First-principles data

With HSE06, we obtain for a randomly substituted solid solution of CuIn<sub>0.625</sub>B<sub>0.375</sub>Se<sub>2</sub> (I-42d) a theoretical band gap of 1.2 eV.